Fe$_{2}$Co in Cmcm, start: PBEsol
functional: G0W0 from PBEsol
G0W0/PBEsol hot-electron lifetime at 2 eV: 3.5 fs
electron inelastic mean free path at 2 eV (G0W0 on top of PBEsol): 1.2 nm
inelastic lifetime τ of 2 eV holes from PBEsol-based G0W0: 5.3 fs
PBEsol+G₀W₀ inelastic mean free path (IMFP) of 2 eV holes: 0.9 nm
electron inelastic mean free path at 5 eV (G0W0 on top of PBEsol): 1.1 nm
PBEsol-based G₀W₀ electron inelastic mean free path ratio (majority over minority spin) at 2 eV: 23.7